{"compound": "Sr₃Mn₂O₈", "space_group": "R-3m", "method": "PBEsol+U", "remark": "other calculations of this phase find no net moment", "total magnetic moment [μB/formula unit]": 4.00}
{"compound": "MgNiO₂", "space_group": "C2/m", "method": "r2SCAN+rVV10", "remark": "not the ground state", "total magnetic moment [μB/formula unit]": 0.00}
{"compound": "Ca₂MnAsCl₃", "space_group": "P4/mmm", "method": "PBE", "total magnetic moment [μB/formula unit]": 0.00}
{"compound": "BaBe₂NiB₂O₆F₂", "space_group": "P-3", "method": "PBEsol+U", "remark": "another spin order may be lower", "total magnetic moment [μB/formula unit]": 2.00}
{"compound": "Cs₃Pu₂ZrS₆", "space_group": "C2/m", "method": "r2SCAN+rVV10", "total magnetic moment [μB/formula unit]": 0.00}
{"compound": "Rh₅GeSi₂", "space_group": "Pbam", "method": "r²SCAN", "total magnetic moment [μB/formula unit]": 0.00}
{"compound": "Rb2Ca(CO3)2", "space_group": "R-3m", "method": "r²SCAN", "total magnetic moment [μB/formula unit]": 0.00}
{"compound": "WReSe₄", "space_group": "P-6m2", "method": "r²SCAN", "remark": "another spin order may be lower", "total magnetic moment [μB/formula unit]": 0.98}
{"compound": "FeCo₅Al₃Si₃", "space_group": "Imm2", "method": "r²SCAN", "remark": "doubtful; another spin order may be lower", "total magnetic moment [μB/formula unit]": 2.54}
{"compound": "LaB₃O₆ (lanthanum metaborate)", "space_group": "P2₁", "method": "r²SCAN", "total magnetic moment [μB/formula unit]": 0.00}
{"compound": "SrTlMnO₄", "space_group": "P2₁2₁2₁", "method": "r²SCAN", "remark": "another spin order may be lower", "total magnetic moment [μB/formula unit]": 2.00}
{"compound": "Be6Mn8Si6O24SeS", "space_group": "P23", "method": "LAK", "remark": "not the ground state", "total magnetic moment [μB/formula unit]": 40.00}